First-principles data

monoclinic RbInI4O12 [C2], +1% biaxial strain in the (001) plane by r²SCAN -> maximum distance from O to its first-shell neighbors 2.131 Å, out-of-plane strain normal to (001) -0.643 %
orthorhombic HfGeO4 [Cmmm], -1.2% biaxial strain in the (100) plane by HSE06 -> maximum distance from O to its first-shell neighbors 2.066 Å, out-of-plane strain normal to (100) 0.615 %